Calculated properties

| crystal | space group | functional | result |
|---|---|---|---|
| intermetallic Ir2In3 | P-3m1, no. 164 | optB88-vdW | cell volume V (5 atoms) 101.2 Å³ |
| NaCuGa2Te4 | I-42m | DFT-r2SCAN | volume of the unit cell (Z = 2) 487.7 Å³ |
| intermetallic Ru4Ni3 | C2/m, no. 12 | r2SCAN+rVV10 | unit cell volume (14 atoms) 170.5 Å³; volume per atom 12.18 Å³ |
| intermetallic NbNi3 | Pm-3m, no. 221 | DFT (LDA) | volume of the conventional unit cell 47.13 Å³; number of formula units Z 1; volume per atom 11.78 Å³ |
| ScGa2BN4 | R3m, no. 160 | DFT-HSE06 | volume of the conventional unit cell (hexagonal axes) 257.8 Å³; number of formula units Z 3 |
| titanium yttrium aluminum oxide (TiYAl2O6) | P-3m1, no. 164 | DFT-PBE | cell volume V 110.6 Å³; number of atoms in the cell 10 |
| 1:2 ordered perovskite barium calcium tantalate | - | BEEF-vdW | unit-cell volume (Z = 1) 227.8 Å³ |
| thallium uranium oxide (Tl6UO12) | R-3, no. 148 | DFT-PBEsol | unit cell volume (hexagonal axes) 807.7 Å³; number of formula units Z 3 |
| BaMn2Ge2O7 | Cmcm, no. 63 | DFT-r2SCAN | unit cell volume (Z = 4) 761.3 Å³ |
| intermetallic Hf4Pt2In5 | P2/m, no. 10 | DFT-r2SCAN | conventional cell volume (Z = 1) 231.8 Å³ |
| ordered Zr0.5Ti0.5S2Br2 | C2, no. 5 | r2SCAN+D3(BJ) | volume of the conventional unit cell 505.8 Å³; number of atoms in the cell 20 |
| rock-salt niobium(IV) carbide | - | rVV10 | cell volume V 93.60 Å³; number of atoms in the cell 8 |